According to r2SCAN+rVV10, the InAs (110) (F4̄3m)/BaZrO₃ (100) (Pm3̄m) interface, coincidence cell 3 has a work of separation W_sep of 0.659 J/m2, a shortest distance across the interface of 2.23 Å and an interface dipole Δ of 0.765 eV.

At the r2SCAN+rVV10 level, the NiSi (001) (Pnma)/CaAl₄O₇ (110) (C2/c) interface (remark: this method failed a lab check: work of separation) shows a work of separation W_sep of 1.89 J/m2.

According to r2SCAN+rVV10, the Au (100) (Fm3̄m)/Y₂SiO₅ (101̄) (C2/c) interface (remark: this method failed a lab check: work of separation) has a work of separation W_sep of 0.734 J/m2.

At the r2SCAN+rVV10 level, Fm-3m Au(100) on P6/mmm YSi2(10-10), fit 3 shows a work of separation W_sep of 2.93 J/m2, a shortest distance across the interface of 2.46 Å and a contact potential difference of 0.588 eV.

According to r2SCAN+rVV10, the Zn (0001) (P6₃/mmc)/K₂Te (111) (Fm3̄m) interface (remark: this method failed a lab check: work of separation) has a work of separation W_sep of 0.350 J/m2.

At the r2SCAN+rVV10 level, the LaS (100) (Fm3̄m)/AlGaAs₂ (100) (P4̄m2) [zincblende (110)] interface (remark: this method failed a lab check: work of separation) shows a work of separation W_sep of 1.16 J/m2.

At the r2SCAN+rVV10 level, a CuZn (110)/Ti-terminated 312 MAX-type Ti₃AlC₂ (0001) stack shows a work of separation W_sep of 3.91 J/m2, a W_adh (upper limit 2 × metal surface energy) of 3.23 J/m2, an angle of contact of 0 deg and a vertical distance across the interface of 2.24 Å.

At the r2SCAN+rVV10 level, F-43m GaSb(110) on R-3m Sr3P2O8(01-12) shows a work of separation W_sep of 0.425 J/m2, a shortest distance across the interface of 2.00 Å and an interface dipole Δ of 1.20 eV.

According to r2SCAN+rVV10, the HgCdTe₂ (100) (P4̄m2) [zincblende (110)]/Ba₂CaWO₆ (112) (I4/m) interface has a work of separation W_sep of 0.70 J/m2, a shortest distance across the interface of 2.16 Å and an interface dipole Δ of 0.84 eV.

According to r2SCAN+rVV10, the Hf₃Al₃C₅ (0001) (P6₃/mmc)/IrGe₄ (101̄1) (P3₁21) interface has a work of separation W_sep of 2.25 J/m2, a shortest distance across the interface of 2.44 Å and a contact potential difference of -1.75 eV.

According to r2SCAN+rVV10, the KF (100) (Fm3̄m)/GaN (110) (F4̄3m) interface has a work of separation W_sep of 0.533 J/m2, a shortest distance across the interface of 1.91 Å and an interface dipole Δ of -2.68 eV.

According to r2SCAN+rVV10, the W₅Si₃ (110) (I4/mcm)/SnSe₂ (0001) (P3̄m1) interface (remark: this method failed a lab check: work of separation) has a work of separation W_sep of 2.74 J/m2.

At the r2SCAN+rVV10 level, the Zr₂InN (0001) (P6₃/mmc)/ScAl₃C₃ (0001) (P6₃/mmc) interface (remark: this method failed a lab check: work of separation) shows a work of separation W_sep of 1.66 J/m2.

At the r2SCAN+rVV10 level, the SiC (110) (F4̄3m)/Bi₄Ge₃O₁₂ (110) (I4̄3d) interface shows a work of separation W_sep of 2.37 J/m2, a shortest distance across the interface of 1.62 Å and an interface dipole Δ of 1.39 eV.

According to r2SCAN+rVV10, the SrBi₂O₄ (100) (C2/m)/SrMg₂Bi₂ (0001) (P3̄m1) interface has a work of separation W_sep of 0.56 J/m2, a shortest distance across the interface of 2.02 Å and an interface dipole Δ of -1.18 eV.

At the r2SCAN+rVV10 level, Fe(110) on NiGe(111) (MnP structure) shows a work of separation W_sep of 3.38 J/m2, a W_adh (upper limit 2 × metal surface energy) of 3.38 J/m2, an angle of contact of 79 deg and a vertical distance across the interface of 1.87 Å.

According to r2SCAN+rVV10, the MgF₂ (100) (P4₂/mnm)/NaF (100) (Fm3̄m) interface has a work of separation W_sep of 0.266 J/m2, a shortest distance across the interface of 2.03 Å and an interface dipole Δ of 1.80 eV.

According to r2SCAN+rVV10, Au(111) on TiSi2(111) (C54 structure) has a work of separation W_sep of 2.03 J/m2, a W_adh (upper limit 2 × metal surface energy) of 2.03 J/m2, an angle of contact of 49 deg and a vertical distance across the interface of 1.56 Å.

At the r2SCAN+rVV10 level, P63/mmc RhTe(10-10) on I-42d AgAlTe2(101) (remark: this method failed a lab check: work of separation) shows a work of separation W_sep of 0.488 J/m2.

At the r2SCAN+rVV10 level, Fd-3m Ti2C(100) on Fm-3m NbN(100) shows a work of separation W_sep of 4.49 J/m2, a shortest distance across the interface of 2.01 Å and a contact potential difference of 0.69 eV.

According to r2SCAN+rVV10, the CrB₄ (101) (Pnnm)/Rh₂P (100) (Fm3̄m) interface has a work of separation W_sep of 4.50 J/m2, a shortest distance across the interface of 2.12 Å and a contact potential difference of 0.633 eV.

According to r2SCAN+rVV10, the Ta (110) (Im3̄m)/Ti (101̄0) (P6₃/mmc) interface has a work of separation W_sep of 4.52 J/m2, a shortest distance across the interface of 2.51 Å and a contact potential difference of 0.97 eV.

According to r2SCAN+rVV10, the W (100) (Im3̄m)/BaGeO₃ (001) (P2₁2₁2₁) interface (remark: this method failed a lab check: work of separation) has a work of separation W_sep of 1.35 J/m2.

At the r2SCAN+rVV10 level, the BaO (100) (Fm3̄m)/KZnF₃ (110) (Pm3̄m) interface, coincidence cell 2 shows a work of separation W_sep of 0.364 J/m2, a shortest distance across the interface of 2.70 Å and an interface dipole Δ of -0.488 eV.